First-principles data

| formula | space group | case | functional | result |
|---|---|---|---|---|
| V₂MoCr | F4̄3m | (001) in-plane biaxial strain of +3%, no out-of-plane cell relaxation | PBEsol | minimum optical phonon frequency ω_min at the Γ point (imaginary modes negative) 221.2 1/cm |
| Na₄Mg₃H₁₀ | I4/mmm | - | r2SCAN shifted to the HSE06 gap | optical absorption edge at 1 μm⁻¹ (direct transitions only) 4.83 eV; calculated energy difference ΔE (absorption onset minus band gap) 0.80 eV; optical absorption edge at 10 μm⁻¹ (direct transitions only) 5.80 eV; direct-transition absorption coefficient α(589 nm) 0.00 per μm; maximum theoretical PV efficiency for a 0.5-micrometer-thick absorber (direct absorption only) 0.0 % |